[r2SCAN+U] rutile NiF2: largest altermagnetic splitting between spin-up and spin-down bands = 0.45 eV, average altermagnetic spin splitting = 0.052 eV, E(lowest non-altermagnetic order) − E(lowest altermagnetic order) = 4.4 meV per magnetic atom
[r2SCAN+U] YTi2O5 [C2/c]: largest altermagnetic splitting between spin-up and spin-down bands = 0.05 eV, average altermagnetic spin splitting = 0.020 eV, E(lowest non-altermagnetic order) − E(lowest altermagnetic order) = 0.0 meV per magnetic atom
[r2SCAN+U] V2AlO4 [I41md, No. 109]: largest altermagnetic splitting between spin-up and spin-down bands = 0.33 eV, average altermagnetic spin splitting = 0.055 eV